According to r2SCAN meta-GGA, trigonal Be$_8$Os$_3$Ta (P3m1, no. 156) has a plasma frequency of 3.50 eV, an rms electron group velocity at E$_F$ of 4.68 ×10⁵ m/s, an electrical resistivity times electron MFP of 20.0 ×10⁻¹⁶ Ω m², a smallest principal plasma frequency of 2.53 eV, a highest plasma frequency ω$_p$ in any direction of 3.89 eV and a resistivity scaling figure of merit ρλ for the best axis of 16.3 ×10⁻¹⁶ Ω m².